Computed values

Task: estimate the HSE result for Ba3C [Cmme].
Answer: unit cell volume 706.8 Å³ and number of formula units Z 4

Q: What does PET-MAD-S 1.6 (machine-learned potential) give for tetragonal RuZrTa6 [#139]?
A: The unit cell volume is 284.4 Å³, the number of atoms in the cell is 16 and the volume per atom is 17.77 Å³.

Task: estimate the CHGNet 0.3.0 (machine-learned potential) result for Sc3CoPt2 [P4/mmm] (remark: doubtful: it relaxed to a cell whose proportions differ from the given one's by over 8%).
Answer: unit-cell volume (Z = 1) 102.7 Å³ and volume per atom 17.11 Å³

Task: estimate the LAK result for δ-NaAsSe2.
Answer: conventional cell volume 1761 Å³, number of atoms in the cell 64 and volume per atom 27.52 Å³

Q: What does PET-MAD-S 1.6 (machine-learned potential) give for tetragonal ordered Zr0.5Ti1.5Ge [#107]?
A: The conventional cell volume (12 atoms) is 208.1 Å³ and the volume per atom is 17.34 Å³.

Q: What does r²SCAN give for ReO2 [Pbcn]?
A: The cell volume (12 atoms) is 124.9 Å³ and the volume per atom is 10.41 Å³.

Q: What does GGA-PBEsol give for Sc3Si3H2 [Cmcm]?
A: The volume of the conventional unit cell is 426.6 Å³ and the number of atoms in the cell is 32.

Q: What does MACE-MPA-0 (machine-learned potential) give for hexagonal Ru6Ge2Si [#174]?
A: The cell volume V is 129.1 Å³ and the number of formula units Z is 1.

Task: estimate the r²SCAN result for monoclinic RhRu5 [#8].
Answer: cell volume 162.2 Å³ and number of atoms in the cell 12

Q: What does r²SCAN give for cubic TaMgLaBaO6 [#216]?
A: The cell volume is 521.6 Å³ and the number of atoms in the cell is 40.

Q: What does PW91 give for trigonal MoVTa [#156]?
A: The unit-cell volume (Z = 1) is 47.42 Å³ and the volume per atom is 15.81 Å³.

Q: What does GGA-PBEsol give for hexagonal ordered Sc0.5Ga0.5N [#187]?
A: The unit-cell volume is 48.41 Å³ and the number of atoms in the cell is 4.

Q: What does SevenNet-l3i5 (machine-learned potential) give for cubic TlO4Cl [#216]?
A: The unit cell volume (Z = 4) is 471.3 Å³.

Q: What does r²SCAN give for CaAl2HfO6 [Pnnm]?
A: The unit-cell volume (Z = 2) is 221.4 Å³.

Q: What does TM give for ZrNb2Mn [Immm]?
A: The unit cell volume (Z = 2) is 135.6 Å³.

Q: What does r²SCAN give for trigonal Rh9V2Ti [#164]?
A: The cell volume (Z = 1) is 163.1 Å³ and the volume per atom is 13.60 Å³.